Computed values

MnReGe₃ (#116); r2SCAN meta-GGA; largest atomic moment 2.94 μB; magnetisation 0.30 T; size of the spin polarisation at Fermi level 100 %; lead of parallel spins over the best other order 125 meV per magnetic atom
CuBaSi (#194); r2SCAN meta-GGA; least plasma energy over polarisations 2.02 eV; share of sunlight that a flat surface absorbs 44 %; plasmonic quality −ε1/ε2 at 555 nm 0.42; reflectance at 555 nm 59 %; transmittance of daylight through a film 10 nm thick 53 %; contrast of the reflectance between polarisations at 555 nm 28 points
YBr₄O₃Cl (#7); r2SCAN meta-GGA; volume 24 Å³ per atom
HfBaSe₃ (#62); r2SCAN+rVV10; energy of formation -1.9 eV per atom
MgKHF₂ (#99); r2SCAN+rVV10; density 2.72 g/cm³; energy above competing phases 6 meV/atom; cohesive energy 3.91 eV/atom
BiPbAu (#216); DFT (PBEsol); density 12.21 g/cm³; states at Fermi level 0.37 per eV per atom
Hf5Hg3C4 (P-3m1); r2SCAN+rVV10; density 13.73 g/cm³; energy above competing phases -4 meV/atom; cohesive energy 6.35 eV/atom; states at Fermi level 0.21 per eV per atom
GaIn₂N₃ (#119); DFT (PBEsol); density 6.736 g/cm³; mean distance to the nearest neighbour 2.063 Å; lattice constant a 3.398 Å; lattice constant c 14.58 Å; mean distance from the N site to its 4 nearest neighbours 2.091 Å
zinc silicon nitride (#166); DFT (PBEsol); bulk modulus 253 GPa
KAgCdTe2 (I-4m2); DFT (PBEsol); net moment 0.0 μB per atom
NbN (I41md), (110) surface, 5.1 Å film; HSE06 hybrid DFT; theoretical smallest direct gap 0.666 eV
rock-salt RbF (Fm-3m); HSE06@PBE; theoretical smallest direct gap 7.963 eV [expt.: band gap 10.5 eV (rocksalt, 80 K, direct, Γ15(3/2)-Γ1 interband threshold, optical absorption)]